Ag2BiSnO6 (C2) by DFT-r2SCAN => modulus of rigidity (G) 25 GPa, elastic modulus 65 GPa
SiP (P63/mmc) by r2SCAN+rVV10 => modulus of rigidity (G) 30 GPa, elastic modulus 73 GPa
Sr3As4O12I2 (P-3) by r2SCAN+rVV10 => modulus of rigidity (G) 27 GPa, elastic modulus 68 GPa
MgPd6Ga (Cmmm) by DFT-r2SCAN => modulus of rigidity (G) 43.8 GPa, elastic modulus 120 GPa, Poisson's ratio (μ) 0.37, crystallographic density Dx 10.2 g cm⁻³, bulk modulus (K) 155 GPa, universal anisotropy factor AU 2.2
GGG (GGG) by DFT-r2SCAN => modulus of rigidity (G) 86.5 GPa, elastic modulus 223 GPa, Poisson's ratio (μ) 0.29, crystallographic density Dx 7.10 g cm⁻³, bulk modulus (K) 173 GPa, universal anisotropy factor AU 0.00; vs experiment: shear modulus 88.3 GPa (garnet, 298 K, Hill average of single-crystal stiffnesses), Young's modulus 222 GPa (garnet), Poisson's ratio 0.28 (garnet, single crystal), density 7.1 g/cm³, bulk modulus 168 GPa (garnet, single crystal, from measured elastic constants, Brillouin scattering)
Sr4Mn3O8Cl2 (I4/mmm) by r2SCAN+U => modulus of rigidity (G) 57.0 GPa, elastic modulus 136 GPa, Poisson's ratio (μ) 0.20, crystallographic density Dx 4.92 g cm⁻³, bulk modulus (K) 57.9 GPa, universal anisotropy factor AU 1.8
PbFCl-type calcium hydride chloride by r2SCAN+rVV10 => modulus of rigidity (G) 31 GPa, elastic modulus 78 GPa
Yb5Pd2 (C2/c) by DFT-r2SCAN => modulus of rigidity (G) 19.7 GPa, elastic modulus 51.0 GPa, Poisson's ratio (μ) 0.29, crystallographic density Dx 9.37 g cm⁻³, bulk modulus (K) 40.5 GPa, universal anisotropy factor AU 0.43
ZrTiTe3 (P21/m) by r2SCAN+rVV10 => modulus of rigidity (G) 31.8 GPa, elastic modulus 78.6 GPa, Poisson's ratio (μ) 0.23, crystallographic density Dx 6.48 g cm⁻³, bulk modulus (K) 49.2 GPa, universal anisotropy factor AU 0.49
Dy2Tl (Pmmn) by DFT-r2SCAN => modulus of rigidity (G) 28.1 GPa, elastic modulus 72.7 GPa, Poisson's ratio (μ) 0.30, crystallographic density Dx 10.6 g cm⁻³, bulk modulus (K) 59.0 GPa, universal anisotropy factor AU 0.79
Ca6AuGa5 (Cmmm) by DFT-r2SCAN => modulus of rigidity (G) 23.6 GPa, elastic modulus 60.1 GPa, Poisson's ratio (μ) 0.27, crystallographic density Dx 4.50 g cm⁻³, bulk modulus (K) 44.2 GPa, universal anisotropy factor AU 2.4
RhGe4 (P3121) by DFT-r2SCAN => modulus of rigidity (G) 54.4 GPa, elastic modulus 140 GPa, Poisson's ratio (μ) 0.29, crystallographic density Dx 7.49 g cm⁻³, bulk modulus (K) 109 GPa, universal anisotropy factor AU 0.29; vs experiment: density 7.5 g/cm³ (experimental, not X-ray)
Ge3Te4 (R-3m) by r2SCAN+rVV10 => modulus of rigidity (G) 8 GPa, elastic modulus 24 GPa
BaSrZnN2 (I4mm) by DFT-r2SCAN => modulus of rigidity (G) 28.9 GPa, elastic modulus 75.3 GPa, Poisson's ratio (μ) 0.30, crystallographic density Dx 5.07 g cm⁻³, bulk modulus (K) 62.3 GPa, universal anisotropy factor AU 0.91
aluminum orthophosphate (P-43m) by DFT-r2SCAN => modulus of rigidity (G) 98 GPa, elastic modulus 258 GPa; vs experiment: AlPO4 (berlinite, P3121): shear modulus 33 GPa (single crystal, 298 K, isotropic average)
Sr6AsP3 (P21/c) by r2SCAN+rVV10 => modulus of rigidity (G) 16.5 GPa, elastic modulus 42.3 GPa, Poisson's ratio (μ) 0.28, crystallographic density Dx 3.43 g cm⁻³, bulk modulus (K) 31.3 GPa, universal anisotropy factor AU 0.50
CaIn2Te4 (I422) by r2SCAN+rVV10 => modulus of rigidity (G) 11.0 GPa, elastic modulus 29.3 GPa, Poisson's ratio (μ) 0.33, crystallographic density Dx 5.49 g cm⁻³, bulk modulus (K) 28.6 GPa, universal anisotropy factor AU 7.7
Ti2MoSn (Cmcm) by DFT-r2SCAN => modulus of rigidity (G) 76.0 GPa, elastic modulus 195 GPa, Poisson's ratio (μ) 0.29, crystallographic density Dx 7.52 g cm⁻³, bulk modulus (K) 151 GPa, universal anisotropy factor AU 0.32
Au5In2Ga (P1) by DFT-r2SCAN => modulus of rigidity (G) 14.1 GPa, elastic modulus 40.0 GPa, Poisson's ratio (μ) 0.42, crystallographic density Dx 13.6 g cm⁻³, bulk modulus (K) 78.5 GPa, universal anisotropy factor AU 4.2
La2Ru2CP2 (C2/m) by DFT-r2SCAN => modulus of rigidity (G) 63.3 GPa, elastic modulus 163 GPa, Poisson's ratio (μ) 0.29, crystallographic density Dx 7.14 g cm⁻³, bulk modulus (K) 126 GPa, universal anisotropy factor AU 0.52
Mn7(PO4)6 (P-1) by r2SCAN+U => modulus of rigidity (G) 33 GPa, elastic modulus 86 GPa
Sc4Ru2PdSn (R-3m) by DFT-r2SCAN => modulus of rigidity (G) 40.9 GPa, elastic modulus 111 GPa, Poisson's ratio (μ) 0.35, crystallographic density Dx 7.00 g cm⁻³, bulk modulus (K) 127 GPa, universal anisotropy factor AU 0.67
GeSi15 (P1) by DFT-r2SCAN => modulus of rigidity (G) 68.0 GPa, elastic modulus 165 GPa, Poisson's ratio (μ) 0.21, crystallographic density Dx 2.52 g cm⁻³, bulk modulus (K) 95.4 GPa, universal anisotropy factor AU 0.23
Ca12Be17O29 (F-43m) by DFT-r2SCAN => modulus of rigidity (G) 66.0 GPa, elastic modulus 166 GPa, Poisson's ratio (μ) 0.26, crystallographic density Dx 2.68 g cm⁻³, bulk modulus (K) 113 GPa, universal anisotropy factor AU 0.00
TaMoSe4 (P-6m2) by r2SCAN+rVV10 => modulus of rigidity (G) 30.1 GPa, elastic modulus 74.9 GPa, Poisson's ratio (μ) 0.25, crystallographic density Dx 7.63 g cm⁻³, bulk modulus (K) 38.5 GPa, universal anisotropy factor AU 4.8
sudburyite (PdSb) (P63/mmc) by DFT-r2SCAN => modulus of rigidity (G) 34 GPa, elastic modulus 92 GPa
Ba4Ag2Au (C2/m) by DFT-r2SCAN => modulus of rigidity (G) 9.2 GPa, elastic modulus 23.5 GPa, Poisson's ratio (μ) 0.28, crystallographic density Dx 5.45 g cm⁻³, bulk modulus (K) 16.4 GPa, universal anisotropy factor AU 1.6
Li2BiTe3 (P-1) by DFT-r2SCAN => modulus of rigidity (G) 9 GPa, elastic modulus 24 GPa
calcium hydrogen difluoride (Fddd) by DFT-r2SCAN => modulus of rigidity (G) 24.5 GPa, elastic modulus 64.9 GPa, Poisson's ratio (μ) 0.32, crystallographic density Dx 2.66 g cm⁻³, bulk modulus (K) 56.5 GPa, universal anisotropy factor AU 1.3; vs experiment: Ca(HF2)2 (phase not stated): density 2.613 g/cm³
Zr2TaRh3 (Immm) by DFT-r2SCAN => modulus of rigidity (G) 64.7 GPa, elastic modulus 175 GPa, Poisson's ratio (μ) 0.35, crystallographic density Dx 10.6 g cm⁻³, bulk modulus (K) 193 GPa, universal anisotropy factor AU 0.66
CuAl3P2Se2 (P-4m2) by DFT-r2SCAN => modulus of rigidity (G) 39 GPa, elastic modulus 102 GPa
ZrIrSi (Pnma) by DFT-r2SCAN => modulus of rigidity (G) 120 GPa, elastic modulus 303 GPa, Poisson's ratio (μ) 0.27, crystallographic density Dx 10.8 g cm⁻³, bulk modulus (K) 215 GPa, universal anisotropy factor AU 0.09